First-principles data

calcium fluoride (110)/silver copper sulfide (010) interface, lattice match 2; r2SCAN+rVV10; W_sep: 0.265 J m-2; shortest interatomic distance across the interface: 2.86 Å; interface dipole potential: -0.235 eV
calcium(100)/barium oxide (100) interface; r2SCAN+rVV10 (remark: this method failed a lab check: work of separation); W_sep: 1.05 J m-2
cubic cadmium sulfide (110)/barium hydride chloride (101) interface; r2SCAN+rVV10; W_sep: 0.63 J m-2; shortest interatomic distance across the interface: 1.85 Å; interface dipole potential: 0.76 eV
nickel monosilicide (011)/KAs(001) interface; r2SCAN+rVV10 (remark: this method failed a lab check: work of separation); W_sep: 0.841 J m-2